First-principles data

Sc2Se3 (Fddd), (103) surface plane, top layer Sc2Se3, then Sc2Se3, from the bulk band edges by DFT-HSE06 => surface electron affinity 4.24 eV
NaLuS2 (R-3m) by DFT-r2SCAN => bulk modulus 52 GPa
La6NiRuIn2 (R-3) by DFT-r2SCAN => quadrupole coupling size (Ru) 8.91 MHz, highest NQR line (Ru) 2.67 MHz, field gradient Vzz (In) -2.92 ×10²¹ V/m², field gradient's asymmetry (In) 0.00, quadrupole coupling size (In) 54.4 MHz, highest NQR line (In) 9.07 MHz
Ta2Ni9Zn (P4/mmm) by DFT-r2SCAN (remark: metallic, and in good metals electrons carry most of the heat) => bulk over shear modulus 2.09, longitudinal sound speed 5.69 km/s, transverse sound speed 3.08 km/s, mean sound speed 3.44 km/s, Debye temperature 451 K, minimum lattice thermal conductivity 1.3 W/(m K)
NV8 (P4_2/mnm) by DFT-r2SCAN => volume 12.4 Å³ per atom
InP(110) with a Cs2SnCl6(110) overlayer by r2SCAN+rVV10 => work of separation 0.359 J/m², shortest distance across 2.10 Å, interface dipole 0.143 eV
ordered Au2Se0.0625S0.9375 (P-43m) by B3LYP => volume 26.5 Å³ per atom
cubic TaN(100) with a Nb5Te4(100) overlayer by r2SCAN+rVV10 => work of separation 0.581 J/m², shortest distance across 2.86 Å, contact potential 0.946 eV